formula	space group	system	theory	result	lab value
KCrP<sub>2</sub>Se<sub>2</sub>S<sub>5</sub>	C2	-	r2SCAN+rVV10	effective electron mass in the b direction 1.2 m0; electron effective mass at 2° from the normal to the ab plane 21 m0; conduction-band effective mass at 2° from the a axis 39 m0	-
Y-Mg-Ag compound YMg<sub>10</sub>Ag<sub>2</sub>	Fmmm	-	r2SCAN	imaginary part of the dielectric constant due to interband transitions at 3 eV 7.3; imaginary part of the dielectric constant due to interband transitions at 5 eV 1.8	-
monoclinic EuO(OH)	-	-	HSE06	theoretical lowest direct bandgap 3.11 eV	-
Zr-Au-Al compound ZrAu<sub>2</sub>Al<sub>2</sub>	P4/nmm	-	r2SCAN	imaginary part of the dielectric constant due to interband transitions at 0.5 eV 51; imaginary part of the dielectric constant due to interband transitions at 0.75 eV 40; imaginary part of the dielectric constant due to interband transitions at 1 eV 26; imaginary part of the dielectric constant due to interband transitions at 1.25 eV 17; imaginary part of the dielectric constant due to interband transitions at 1.5 eV 18; imaginary part of the dielectric constant due to interband transitions at 2 eV 16	-
SrSbS<sub>3</sub>	Pnma	-	r2SCAN	plasma energy ħω_p 2.15 eV; rms Fermi velocity ⟨v_F²⟩^(1/2) 4.05 ×10⁵ m/s; bulk resistivity × electron mean free path 45.8 ×10⁻¹⁶ Ω m²; lowest Drude plasma frequency 1.40 eV; largest intraband plasma frequency 2.61 eV; ρλ along the most favorable axis 31.8 ×10⁻¹⁶ Ω m²	-
ordered HgTa<sub>0.5</sub>Nb<sub>0.5</sub>HS<sub>2</sub>	P-6m2	-	r2SCAN+rVV10	cell volume per atom 17.6 A^3/atom	-
Mn-Rh-Al compound MnRh<sub>2</sub>Al<sub>8</sub>	Immm	-	r2SCAN	enthalpy of formation -0.56 eV per atom	-
Ta(111)/B<sub>6</sub>O(0001)	-	-	r2SCAN+rVV10	shortest film–substrate distance 2.33 Å; interface dipole potential -0.85 eV	-
Na2Eu(CO3)F3	Pbca	-	r2SCAN	V<sub>zz</sub> at the C nucleus 3.01 ×10²¹ V/m²; (V<sub>xx</sub> − V<sub>yy</sub>)/V<sub>zz</sub> at the C site 0.27	-
Y<sub>4</sub>RuTe<sub>3</sub> (yttrium ruthenium telluride)	Cmmm	-	r2SCAN+rVV10	cell volume per atom 28.2 A^3/atom	-
Pb2PdCl6	P21/c	-	HSE06	high-frequency dielectric constant ε<sub>∞</sub> 4.57; real part of the refractive index 2.14; double refraction 0.093; reflectance R (hν < E<sub>g</sub>) 0.132; high-frequency polarizability α<sub>∞</sub> 29.3 Å³ per formula unit	-
CaPdCl<sub>6</sub> (calcium palladium chloride)	P-31c	-	r2SCAN + spin-orbit coupling	r2SCAN-calculated gap including spin-orbit effects 1.86 eV	-
Ni<sub>2.25</sub>Cu<sub>0.75</sub>Pt	Pm-3m	random solid solution	r2SCAN	cell volume per atom 12.1 A^3/atom	-
Bi<sub>2</sub>TeSe<sub>2</sub>	Immm	-	r2SCAN+rVV10	E<sub>hull</sub> 110 meV atom⁻¹; atomization energy per atom 2.88 eV per atom; calculated density 7.00 g/cm³; formation energy with SOC -0.184 eV per atom	Bi2TeSe2 (tetradymite structure, R-3m): density = 7.94 g/cm³ (from X-ray cell); Bi2TeSe2 (R-3m): formation enthalpy = -128 kJ/mol
Mo-Zn compound MoZn<sub>7</sub>	Fm-3m	-	r2SCAN	⟨V<sub>Bader</sub>⟩(Mo) 17.0 Å3; ⟨V<sub>Bader</sub>⟩(Zn) 13.9 Å3	-
Ca-Ir-Zn compound CaIrZn<sub>2</sub>	Cmcm	-	r2SCAN	calculated density 7.98 g/cm³	-